* Y2VO4(AsO4) [#119], CB electrons: r²SCAN + SOC Seebeck coefficient at 600 K and a carrier concentration of 1e+18 cm⁻³ -693 μV/K, Seebeck coefficient at 600 K and a carrier concentration of 1e+19 cm⁻³ -495 μV/K, Seebeck coefficient at 600 K and a carrier concentration of 1e+20 cm⁻³ -300 μV/K, Seebeck coefficient at 600 K and a carrier concentration of 1e+21 cm⁻³ -125 μV/K
* K3CrS3 [#12]: r²SCAN+rVV10 ΔE_hull 49 meV atom⁻¹, crystal binding energy relative to isolated atoms 3.48 eV atom⁻¹, ρ_calc 2.27 g/cm3